Computed values

We ran r2SCAN on Ga$_{3}$AuAg$_{4}$ [I4/mmm] and found that its unscreened Drude plasma energy is 7.91 eV, its minimum principal-axis bare plasma energy ħω_p,min is 6.86 eV, its lowest plasmon frequency is 10.05 eV, its plasmonic figure of merit −ε′/ε″ at 633 nm is 1.7, its solar absorptance α$_{s}$ (opaque) is 18 % and its T$_{lum}$ (film thickness 10 nm) is 25 %.

We ran PET-OMat-S (machine-learned potential) on Hg4ZnS2Se3 [Imm2] and found that its lowest optical phonon frequency at Γ (imaginary shown as negative) is 20.63 cm⁻¹.

We ran r2SCAN on AlCuSr [C2/m] and found that its reflectivity at 450 nm is 52 %, its reflectivity at 550 nm is 57 %, its reflectivity at 633 nm is 62 % and its reflectivity at 650 nm is 62 %.

We ran r2SCAN on Cu$_{3}$Pt$_{12}$W [P4/mmm] and found that its σ$_{abs}$/V for a small spherical nanoparticle in water at λ = 400–700 nm is 12 μm²/μm³ and its σ$_{abs}$/V for a small spherical nanoparticle in water at λ = 700–1350 nm is 2.5 μm²/μm³.

We ran r2SCAN on zinc succinate [C2] and found that its valence-band separation E$_{v1}$ − E$_{v2}$ is 0.02 eV.

We ran HSEsol on Ge$_{2}$Si$_{5}$C(010) [Cm] (d$_{slab}$ = 9.2 Å) and found that its computed E$_{gap}$ is 0.5 eV.

We ran HSE06 on ordered Ga$_{0.5}$Al$_{0.5}$Sb [R3m] and found that its computed E$_{gap}$ is 1.0 eV.

We ran r2SCAN+rVV10 on hexagonal CdS(10$\bar{1}$0) on a LiF(100) substrate and found that its ideal work of separation (W$_{sep}$) is 0.242 J/m², its minimum interfacial distance is 2.40 Å and its interface dipole is 1.13 eV.

When PtPd$_{3}$Mo$_{4}$ [Fmm2] is calculated with SOGGA, the average volume per atom is 15 Å³/atom.

We ran r2SCAN+rVV10 on C13H9F4I2NOS [P21] and found that its average volume per atom is 13 Å³/atom.

We ran r2SCAN+rVV10 on Ba$_{6}$Ge$_{2}$I$_{3}$Cl [C2/m] and found that its average QTAIM charge of Ba is 1.28 e, its average QTAIM charge of Ge is -2.09 e, its average QTAIM charge of I is -0.86 e and its average QTAIM charge of Cl is -0.90 e.

When 2H-barium nickelate [P6$_{3}$/mmc] is calculated with the RPA on the bulk modulus (on r2SCAN's orbitals), the random phase approximation (RPA) bulk modulus B is 95.6 GPa.